According to r²SCAN, Ag3Sn in Pm-3m has an elastic stiffness C11 of 109 GPa, an elastic stiffness C12 of 77.2 GPa and an elastic stiffness C44 of 28.6 GPa.